Simulation summary

SrBiSbB2O7 (space group R3) was studied in MACE-MPA-0 (machine-learned potential), where its cell volume V (hexagonal axes, 36 atoms) equals 495.6 Å³. ordered CaSn0.5Ge0.5O3 (space group #87) was studied in LDA, where its unit cell volume (20 atoms) equals 221.6 Å³.